Calculated properties

According to DFT-r2SCAN, orthorhombic AuInP2 (space group C2221) has a total magnetic moment per atom of 0.00 μB per atom.

When Ag2BaGeSe4 (I222) is measured, the band gap is 1.57 eV (orthorhombic). At the DFT-HSE06 level, Ag2BaGeSe4 (space group I222) shows a calculated direct band gap of 1.02 eV.

According to r2SCAN+rVV10 with independent particles and G0W0's gap, LiBaSb (space group P63/mmc) has an electronic contribution to the relative permittivity at the independent-particle level of 7.78, a spread of the absorption onset energy E_onset between polarisations of 0.51 eV, a maximum theoretical power conversion efficiency (PCE) of a solar absorber layer 500 nm thick of 21.7 % and an α(1064 nm) of 0.00 per μm.

At the r2SCAN+rVV10 level, triclinic CsCuZrBr6 (space group P1) shows a density of 4.49 g/cm^3, a decomposition energy (negative if stable) of 17 meV/atom and a cohesive energy per atom of 3.66 eV atom⁻¹.

At the DFT-PBEsol level, orthorhombic NbTiMo2 (space group Cmmm) shows a lowest q = 0 optical phonon frequency ν_opt (minus sign if imaginary) of 93.86 cm-1, a dimensionless electron–phonon coupling λel-ph of 0.649 and a 300 K electron mean free path of 4.948 nm.

At the HSEsol level, Ba3SiTeS4 (space group Pnma) shows a calculated Eg of 3.23 eV.

According to r2SCAN+rVV10, RbCrTe (space group P4/nmm) has a total magnetic moment per atom of 0.00 μB per atom.

According to r2SCAN+rVV10 with independent particles and HSE06's gap, at 589 nm, monoclinic iodine chloride (space group P21/c) has an optical birefringence at λ = 589 nm (provided ħω is below the direct bandgap) of 0.773 and a refractive index at 589 nm (for photon energies below the direct gap) of 2.58.